At the DFT-r2SCAN level, Zn23Tm6 (Fm-3m, No. 225) shows a unit-cell volume of 1923 Å³ and a number of atoms in the cell of 116. According to r2SCAN+rVV10, SnSTe (Pmna, No. 53) has a cell volume of 361.5 Å³ and a number of atoms in the cell of 12. At the HSE12 level, GaZnY2 (Amm2, No. 38) shows a unit cell volume (8 atoms) of 190.6 Å³. According to PET-OMat-S (machine-learned potential), SrCaPdGa (Amm2) has a cell volume of 225.7 Å³ and a number of formula units Z of 2. At the DFT-PBEsol level, SnZnN2 (P3m1, No. 156) shows a unit-cell volume (Z = 1) of 54.10 Å³. At the MACE-MPA-0 (machine-learned potential) level, USi3 (Pm-3m, No. 221) shows a unit cell volume (4 atoms) of 65.31 Å³. According to DFT-r2SCAN, Ba5PdGaPb (Fmmm) has a volume of the conventional unit cell of 2562 Å³ and a number of atoms in the cell of 64. At the SevenNet-l3i5 (machine-learned potential) level, AgRbC2 (P4/mmm, No. 123) shows a cell volume V of 112.0 Å³ and a number of formula units Z of 1. At the CHGNet 0.3.0 (machine-learned potential) level, rutile TiO2 (P4_2/mnm, No. 136) shows a volume of the unit cell of 64.16 Å³ and a number of formula units Z of 2. According to r2SCAN+U, Mn3F8 (P-1, No. 2) has a unit cell volume of 147.9 Å³ and a number of formula units Z of 1. At the revTPSS level, Pt2Ag (P-3m1) shows a volume of the unit cell (Z = 1) of 46.21 Å³. According to r2SCAN+rVV10, 1T-Nb2CS2 has a conventional cell volume of 80.45 Å³, a number of formula units Z of 1 and a volume per atom of 16.09 Å³.